DFT results

crystal  symmetry  method  remark  result
brownmillerite In2Ba2O5  -  MACE-MPA-0+D3(BJ) (machine-learned potential)  -  volume of the conventional unit cell 627.0 Å³; number of formula units Z 4; volume per atom 17.42 Å³
orthorhombic TiBeRbS3  Cmcm, #63  r2SCAN  -  cell volume 510.2 Å³; number of formula units Z 4; volume per atom 21.26 Å³
ZrSi2  Fddd  PBEsol  -  cell volume (Z = 8) 389.0 Å³
orthorhombic NiLaCa2  Amm2, #38  r2SCAN  -  unit-cell volume 262.1 Å³; number of atoms in the cell 8
orthorhombic ZnSnN2  Pna21  PET-OMat-S (machine-learned potential)  -  conventional cell volume 223.1 Å³; number of formula units Z 4
rhombohedral Ga2InMg4  R-3m, #166  r2SCAN  -  unit cell volume (hexagonal axes) 450.2 Å³; number of atoms in the cell 21; volume per atom 21.44 Å³
C  R-3  SevenNet-0 (machine-learned potential)  doubtful  unit cell volume (hexagonal axes) 134.3 Å³; number of atoms in the cell 24
cubic SrGeO3  Pm-3m, #221  r2SCAN  -  cell volume (Z = 1) 55.00 Å³; volume per atom 11.00 Å³
MgCu5  R32  r2SCAN  -  volume of the conventional unit cell (hexagonal axes, 18 atoms) 223.0 Å³
monoclinic Nb6C5  C2/m  vdW-DF3-opt2  -  cell volume V (22 atoms) 266.9 Å³
hexagonal Xe  P6_3/mmc, #194  rVV10  -  unit-cell volume (2 atoms) 108.4 Å³
tetragonal GaCoFe4  P4/mmm, #123  PBEsol  -  unit-cell volume (6 atoms) 67.65 Å³
cubic SnSTe  F-43m, #216  PBE  -  unit cell volume (48 atoms) 1427 Å³
orthorhombic GaMoB  Cmmm, #65  r2SCAN  -  cell volume (Z = 4) 157.9 Å³
tetragonal Co2W5Sc4Li2Na  P4/mmm, #123  r2SCAN  -  unit cell volume (Z = 1) 265.3 Å³
BaP  Immm  PET-OMat-S+D3(BJ) (machine-learned potential)  -  cell volume V 274.9 Å³; number of atoms in the cell 8
rhombohedral NiPt3Ti4Ge4  R3m, #160  r2SCAN  -  unit-cell volume (hexagonal axes) 608.6 Å³; number of atoms in the cell 36
Sr4Ca4SnGe3  Pm  vdW-DF-C09  -  cell volume V 368.5 Å³; number of formula units Z 1
hexagonal CuMg2Si  P6_3/mmc, #194  optB88-vdW  -  volume of the conventional unit cell 145.9 Å³; number of formula units Z 2
hexagonal AcPrN2  P6_3mc, #186  r2SCAN  -  volume of the unit cell (8 atoms) 185.7 Å³
monoclinic SnY4SbS2  P2/m, #10  vdW-DF3-opt2  -  unit cell volume (8 atoms) 199.4 Å³
monoclinic ZrSc3O6  P2_1/m, #11  HSE06  -  unit cell volume (20 atoms) 220.1 Å³
monoclinic ZrY5  Cm, #8  r2SCAN  -  unit cell volume 378.0 Å³; number of atoms in the cell 12
rhombohedral Ru3Zr2Si  R-3m, #166  r2SCAN  -  cell volume V (hexagonal axes, 18 atoms) 287.2 Å³; volume per atom 15.96 Å³
LiTeO2Br  P21/m  r2SCAN  -  unit-cell volume 174.9 Å³; number of atoms in the cell 10
tetragonal TaHfVC3  I4mm, #107  SevenNet-l3i5 (machine-learned potential)  -  volume of the unit cell 133.0 Å³; number of formula units Z 2
orthorhombic HgNiLaSi  Cmmm, #65  PBE  -  unit cell volume (Z = 4) 333.6 Å³; volume per atom 20.85 Å³
rhombohedral RuZnP2  R3m, #160  PET-MAD-S 1.6 (machine-learned potential)  -  unit cell volume (hexagonal axes, Z = 3) 224.5 Å³
NaAg3SnSe4  P-43m  PET-OMAD-S (machine-learned potential)  -  unit cell volume 258.7 Å³; number of atoms in the cell 9; volume per atom 28.75 Å³
cubic AgKO  F-43m, #216  PBE  -  volume of the unit cell (12 atoms) 231.2 Å³; volume per atom 19.27 Å³
tetragonal Mo16Ta18BaAs4  P4/mmm, #123  r²SCAN+rVV10  -  volume of the conventional unit cell 690.3 Å³; number of formula units Z 1
K2MgMo2O8·2H2O  P-1  r2SCAN  -  cell volume 249.5 Å³; number of formula units Z 1